Computed values

## Zr4SSe7 (P3m1)
rVV10 results
calculated energy gap: 0.3 eV

## LiScVO4 (Imma)
r2SCAN+U results
m_e* along a: 1.3 m_e
electron effective mass along [001]: 1.6 m_e
electron effective mass along the b axis: 2.5 m_e

## Ba2Si (Pnma), Ba-site vanadium, 4c position, (x, y, z) = (0.15, 0.25, 0.58)
r2SCAN with HSE06 band edges results
charge-state transition level (2+/3+) referenced to the VBM: 0.03 eV
charge-state transition level (2+/3+) under the CBM: 0.27 eV
charge-state transition level (+/2+) referenced to the VBM: 0.08 eV
charge-state transition level (+/2+) under the CBM: 0.22 eV
charge-state transition level (0/+) referenced to the VBM: 0.22 eV
charge-state transition level (0/+) under the CBM: 0.08 eV

## HfMoBe4 (F-43m)
r2SCAN meta-GGA results
volume per atom: 12 Å^3/atom

## BiCd3GaO6 (R3m)
HSE06 hybrid DFT results
calculated minimum direct band gap: 2.40 eV
calculated band gap with SOC: 1.04 eV
calculated lowest direct bandgap including spin-orbit interaction: 2.33 eV

## CsK3O2 (Pn-3m)
r2SCAN+rVV10 results
E_above_hull: 58 meV atom⁻¹
energy of cohesion: 2.69 eV per atom
density: 3.32 g/cc

## ZrMnSi2 (Pbam), (011) face
r2SCAN meta-GGA results
vacuum work function: 3.8 eV

## Zr2Mo2CrC5 (R3m)
BEEF-vdW results
magnetic moment: 0.2 Bohr magnetons per atom

## GaRuO4 (P2_1/c)
r2SCAN meta-GGA results
n-type DOS effective mass: 7.1 m_e
effective density of states in the conduction band at 300 K: 4.7e+20 cm^-3
ΔE to next CB (same spin): 0.00 eV
effective hole mass: 3.2 m_e
m_h* (DOS): 11 m_e
effective valence band density of states (300 K): 8.6e+20 cm^-3

## triclinic Mg2B2O5, Be_{B}, most favourable growth environment for this defect, position 2i, (x, y, z) = (0.16, 0.12, 0.83)
r2SCAN with HSE06 band edges results
remark: further charges may be stable
E_f(q = +1, E_F = E_VBM): 2.10 eV
E_f(q = 0, E_F = E_VBM): 1.66 eV
E_f(q = -1, E_F = E_VBM): 3.90 eV

## CaCuO(AsO4) (P2_12_12_1)
r2SCAN meta-GGA results
magnetic moment: 0.0 Bohr magnetons per atom

## PtInGa4 (P2_1/m)
r2SCAN meta-GGA results
Pt 5d projected DOS at the Fermi level (states/eV per Pt atom): 0.17
In 5s projected DOS at the Fermi level (states/eV per In atom): 0.10
In 5p projected DOS at the Fermi level (states/eV per In atom): 0.21
Ga 4s projected DOS at the Fermi level (states/eV per Ga atom): 0.079
Ga 4p projected DOS at the Fermi level (states/eV per Ga atom): 0.23

## Li3Tl3MgBr8 (R-3m)
r2SCAN+rVV10 results
electron effective mass: 0.43 m_e

## MgV2O5 (Cmcm), at 9 GPa
r2SCAN meta-GGA results
electron effective mass: 2.46 m_e

## Bi13O20 (I23)
r2SCAN meta-GGA results
wavenumber of the softest optical phonon: 39 1/cm

## c-BP, Be_{B}, defect formation energy minimized over growth conditions
r2SCAN with HSE06 band edges results
defect formation energy E^f for a mid-gap Fermi level: 0.82 eV

## ScFePd6 (Fm-3m)
r2SCAN meta-GGA results
CIELAB lightness L*: 82
CIELAB a*: -2
CIE b*: 0.00
C*_ab: 2

## Cu3WTe4 (P-43m)
r2SCAN+rVV10 results
Cu 3d projected DOS at the Fermi level (states/eV per Cu atom): 0.12
W 5d projected DOS at the Fermi level (states/eV per W atom): 2.10
Te 5s projected DOS at the Fermi level (states/eV per Te atom): 0.015
Te 5p projected DOS at the Fermi level (states/eV per Te atom): 0.36

## Sc3AgGa2 (P4/mmm)
r2SCAN meta-GGA results
ρλ along the worst axis: 23.8 ×10⁻¹⁶ Ω m²

## IrRh2Zn (Cmmm)
MACE-MPA-0 (machine-learned potential) results
lowest q = 0 optical phonon frequency ν_opt (minus sign if imaginary): 77.27 1/cm

## C10H11N3O2 (P-1)
r2SCAN+rVV10 results
average volume of carbon atoms by Bader partitioning: 10.3 Å³
average volume of hydrogen atoms by Bader partitioning: 6.2 Å³
average volume of oxygen atoms by Bader partitioning: 14.7 Å³
average volume of nitrogen atoms by Bader partitioning: 11.1 Å³

## RbSbTe2 (R-3m)
DFT-LDA results
remark: doubtful: it includes the strain energy of another functional's geometry
formation enthalpy: -0.5 eV per atom

## Sr5Au2O8 (I4/mmm)
r2SCAN meta-GGA results
B/G: 2.50
longitudinal speed of sound: 4.70 km s⁻¹
transverse wave speed c_T: 2.40 km s⁻¹
mean sound speed: 2.69 km s⁻¹
Debye temperature T_D: 324 K
κ_min: 0.87 W/m-K

## Ba3Ti4Nb4O21 (C2/c)
r2SCAN shifted to the HSE06 gap results
photon energy hν at the 1 per micron onset of direct absorption: 4.12 eV
calculated energy difference ΔE (absorption onset minus band gap): 0.56 eV
photon energy hν at the 10 per micron onset of direct absorption: 4.43 eV
direct contribution to the absorption coefficient at 589 nm: 0.00 per μm
limiting efficiency of a 0.5-micrometre-thick solar cell based on the direct absorption spectrum: 0.0 %